First-principles data

* CoLaSn5 (P4/mmm, #123): LDA unit cell volume (7 atoms) 159.8 Å³, volume per atom 22.83 Å³
* Ba2InLaO5 (Cmc21, #36): r2SCAN volume of the unit cell (Z = 4) 631.8 Å³
* InRu2W (P4/mmm, #123): HSE06 conventional cell volume 62.41 Å³, number of formula units Z 1
* CuPd2Sn4 (C2/m, #12): PBEsol volume of the conventional unit cell (14 atoms) 284.6 Å³
* Na3SSe3V (R3c, #161): r2SCAN+rVV10 conventional cell volume (hexagonal axes, 48 atoms) 1132 Å³, volume per atom 23.58 Å³
* CN2TiW2 (Cm, #8): PBEsol unit-cell volume (Z = 2) 118.7 Å³, volume per atom 9.889 Å³
* open-framework Si (Si24): PBEsol cell volume (24 atoms) 518.2 Å³
* Cu2GaLa (R-3m, #166): r2SCAN-L volume of the conventional unit cell (hexagonal axes, 12 atoms) 234.1 Å³
* Ge7PbSeTe7 (Cm, #8): PBEsol unit cell volume (32 atoms) 852.8 Å³, volume per atom 26.65 Å³
* HfGeO4 (R-3m): PBEsol volume of the unit cell (hexagonal axes) 178.1 Å³, number of atoms in the cell 18, volume per atom 9.895 Å³
* rutile O2Sn: LDA volume of the unit cell (6 atoms) 70.46 Å³, volume per atom 11.74 Å³
* cubic antiperovskite Ba3NSn: vdW-DF2 unit cell volume (5 atoms) 182.5 Å³
* BaCuLaSe3 (Pnma, #62): r2SCAN+rVV10 volume of the unit cell (24 atoms) 629.5 Å³, volume per atom 26.23 Å³
* Sc2GaC (P63/mmc): r2SCAN unit-cell volume 137.9 Å³, number of atoms in the cell 8
* HfO6Pb2Ru (P4/mmm, #123): PBEsol unit-cell volume (Z = 1) 129.7 Å³
* AgGaV2 (P21/m, #11): r2SCAN volume of the unit cell (Z = 2) 118.0 Å³, volume per atom 14.75 Å³